| Crystal | Space group | Functional | Calculated density [g/cc] | E_coh [eV/atom] |
|---|---|---|---|---|
| OsUAgO6 | P21 | DFT-r2SCAN | 8.48 | 5.59 |